* rhombohedral Ga₄InN₅ (space group R3m): GGA-PBE unit cell volume (hexagonal axes) 378.1 Å³, number of formula units Z 3
* Ta3Co2Si (space group Fd-3m): r²SCAN unit cell volume 1367 Å³, number of formula units Z 16